DFT results

crystal; symmetry; theory; result
InLaSe2; Pmn2_1; AM05; "conventional cell volume 208.1 Å³; number of formula units Z 2"
RuV; Cmmm; HSE06; conventional cell volume (Z = 4) 105.5 Å³
AsInNa; C2/m; PBEsol; "conventional cell volume 319.1 Å³; number of formula units Z 4"
Au2Bi2SbSn; Cm; PBEsol; "conventional cell volume 322.2 Å³; number of atoms in the cell 12"
SnTa3; Pm-3n; r2SCAN; "conventional cell volume 148.2 Å³; number of atoms in the cell 8"
CrMoN2; P6_3/mmc; CHGNet 0.3.0 (machine-learned potential); conventional cell volume (Z = 2) 72.97 Å³
Ge5Si9; C2; r2SCAN; conventional cell volume (Z = 2) 588.6 Å³
AlC2NbTi2; P3m1; r2SCAN; "conventional cell volume 155.4 Å³; number of atoms in the cell 12"
CsLaO6Pb2; P4/mmm; PET-OMAD-S (machine-learned potential); "conventional cell volume (Z = 1) 157.5 Å³; volume per atom 15.75 Å³"
K2TeI4; I4/mmm; TM; "conventional cell volume (14 atoms) 591.2 Å³; volume per atom 42.23 Å³"
Rb2Cd3(SO4)3(OH)2·2H2O; Cmc21; r2SCAN; "conventional cell volume 1536 Å³; number of formula units Z 4"
Mg2Si; Fm-3m; PBEsol; "conventional cell volume 252.5 Å³; number of formula units Z 4; volume per atom 21.04 Å³"